formula & space group & method & interband ε2 (3 eV) & interband ε2 (5 eV) \\
\hline
Ti₂IrN & R-3m & r2SCAN & 15 & 12 \\